Compound & Symmetry & Functional & Result \\
\hline
Sc5Ge3 & P6_3/mcm & DFT (PBE) & cell volume V 324.6 Å³; number of atoms in the cell 16 \\
Ca2SiSe4 & Fd-3m & DFT (r2SCAN) & cell volume V (56 atoms) 1456 Å³; volume per atom 26.00 Å³ \\
WTi5Al2 & P-4m2 & DFT (r2SCAN) & cell volume V 130.5 Å³; number of atoms in the cell 8 \\
Zn3Mn5O8 & R-3m & r2SCAN+U & cell volume V (hexagonal axes, Z = 3) 504.5 Å³; volume per atom 10.51 Å³ \\
HgZn3Se2Te2 & Pmm2 & optB88-vdW & cell volume V 230.8 Å³; number of formula units Z 1; volume per atom 28.85 Å³ \\
LaMn7O12 & Im-3 & MACE-MPA-0 (machine-learned potential) & cell volume V (Z = 2) 437.1 Å³; volume per atom 10.93 Å³ \\
Hg3BeTe4 & I-42m & DFT (r2SCAN) & cell volume V 506.4 Å³; number of formula units Z 2 \\
selenium & Pm-3m & MS-B86bl & cell volume V (1 atom) 22.10 Å³ \\